Calculated properties

hcp iridium (P63/mmc, hexagonal) by MS2 -> unit-cell volume (2 atoms) 28.04 Å³, volume per atom 14.02 Å³
CaCd2As2 (P-3m1) by PET-OMat-S (machine-learned potential) -> unit-cell volume (5 atoms) 123.8 Å³
La2AsBi (R-3m, rhombohedral) by r²SCAN -> unit-cell volume (hexagonal axes) 398.1 Å³, number of atoms in the cell 12, volume per atom 33.18 Å³
PbMnMgF6 (P312) by PET-OMat-S (machine-learned potential) -> unit cell volume (9 atoms) 138.0 Å³